Simulation summary

compound & space group & functional & remark & energy of formation [eV per atom] \\
\hline
monoclinic Pb$_{3}$Sn$_{2}$S$_{5}$ & No. 12 & r2SCAN+rVV10 & doubtful: it includes the strain energy of another functional's geometry & -0.64 \\